{"formula": "CrSbF6", "sg": "R-3", "xc": "OFR2", "remark": "another spin order may be lower", "total spin moment [μB/formula unit]": 3.00}
{"formula": "YSc6Rh2", "sg": "C2/c", "xc": "DFT-PBE", "magnetic moment [μB/formula unit]": 0.42}